SnNiMn (F-43m, cubic) / r²SCAN / magnetic moment: 3.72 μB/formula unit
Al₆GaIn₈AgO₂₄ (P-6m2, hexagonal) / r²SCANh / magnetic moment: 0.00 μB/formula unit